DFT results

[HSE06 with r²SCAN's spin-orbit shift] PtSSe/GaSe heterobilayer: calculated lower sheet's gap = 2.98 eV, calculated upper sheet's gap = 2.11 eV
[DFT-r2SCAN] ZnYSbO (P4/nmm), at 300 K: lattice thermal conductivity within one 100 nm grain (a) = 2.7 W/(m K), lattice thermal conductivity within one 100 nm grain (b) = 2.7 W/(m K), lattice thermal conductivity within one 100 nm grain (c) = 0.92 W/(m K)